Computed values

intermetallic Fe9Co7 (Pm-3m)
functional: r²SCAN
energy above the convex hull: 0.0 meV atom⁻¹
cohesion energy: 4.90 eV per atom
total DOS at the Fermi energy: 0.21 per eV per atom
Sommerfeld constant without mass enhancement: 8.0 mJ/(mol K²)
ρ: 8.30 g/cm^3

zirconium titanium carbide ZrTi5C6 (C2/m)
functional: r²SCAN
energy above the convex hull: 45 meV atom⁻¹
cohesion energy: 7.17 eV per atom
total DOS at the Fermi energy: 0.13 per eV per atom
Sommerfeld constant without mass enhancement: 3.7 mJ/(mol K²)
ρ: 5.23 g/cm^3

Pd6InAl (P4/mmm)
functional: r²SCAN
energy above the convex hull: 41 meV atom⁻¹
cohesion energy: 4.36 eV per atom
total DOS at the Fermi energy: 0.74 per eV per atom
Sommerfeld constant without mass enhancement: 13.92 mJ/(mol K²)
ρ: 10.62 g/cm^3

indium aluminum fluoride In2AlF6 (C2/m)
functional: r²SCAN
energy above the convex hull: 17 meV atom⁻¹
cohesion energy: 4.47 eV per atom
total DOS at the Fermi energy: 0.05 per eV per atom
Sommerfeld constant without mass enhancement: 1.08 mJ/(mol K²)
ρ: 4.95 g/cm^3